Computed values

B1 MnO | r2SCAN+U, at 300 K with vibrations | unit cell volume 88.88 Å³ | number of formula units Z 4
AuSbTe (space group #15) | r2SCAN meta-GGA | unit cell volume 681.4 Å³ | number of formula units Z 8